Simulation summary

SiS in Cmc2_1 by r2SCAN+rVV10 => Si-projected mean phonon frequency 364 cm⁻¹, S-projected mean phonon frequency 246 cm⁻¹
TiV5C4 in C2/m by r2SCAN => K0 232 GPa
TiVO4 in Pmn2_1 by r2SCAN+U => Curie point 30 K, magnetic transition temperature (MFA) 41 K, paramagnetic Curie temperature θp 41 K, spin wave (SW) bandwidth WSW 33 meV, spin stiffness D 62 meV Å², exchange stiffness parameter 0.37 pJ/m
Co2V2O5(SeO3)2 in P21/m by r2SCAN+U and HSE06 => clamped-ion dielectric permittivity ε(∞) 3.98, lattice contribution to the static dielectric constant 5.51, refractive index (RI) 2.00, Δn 0.223, sub-gap reflectivity R 0.110, optical polarizability 26.4 Å³ per formula unit
ZnAlAsSe in R3m, F substitutional on Se, in the growth that favours it most by r2SCAN with HSE06 band edges => E_form at the VBM (q = +1) 0.57 eV, E_form at the VBM (q = 0) 2.71 eV, E_form at the VBM (q = -1) 3.95 eV
Mg14CoFeO16 in Pmmm by r2SCAN+U => hole effective mass along the b axis 23 m_0
orthoferrite SmFeO3 in Pnma by r2SCAN+U and HSE06 => highest longitudinal-optic (LO) polar mode frequency 653 cm⁻¹
RbLaMgS3 in Cmcm by r2SCAN+SOC => spin-orbit-induced spin splitting in the valence band 0.00 meV, valence-band linear Rashba/Dresselhaus spin-splitting coefficient 0.00 eV Å, magnitude of the conduction-band spin splitting 0.00 meV, conduction-band spin-splitting coefficient α 0.00 eV Å
Fe7Co2 in P-3m1, +1.5% biaxial strain in the (0001) plane by PBEsol+DMFT => maximum PM-phase persistent d-shell moment 2.086 Bohr magnetons, largest instantaneous d-shell magnetic moment 2.496 Bohr magnetons
Ca2FeOsO6 in R32 by r2SCAN+U with independent particles and r2SCAN+U's gap => spread in the absorption edge across light polarizations 0.01 eV, electronic contribution to the relative permittivity at the independent-particle level 7.32, linear absorption coefficient at a wavelength of 589 nm 27.22 per μm, maximum theoretical power conversion efficiency (PCE) of a solar absorber layer 50 nm thick 21.9 %
Ca3Zr2O7 in Cmcm by r2SCAN => formation energy per atom -3.48 eV per atom
Fr2Ag2TiS4 in P4_2/mcm by r2SCAN+rVV10 => calculated minimum vertical gap between the valence and conduction bands 2.14 eV, calculated Eg (with SOC) 1.80 eV, calculated lowest direct energy gap with spin–orbit effects 2.13 eV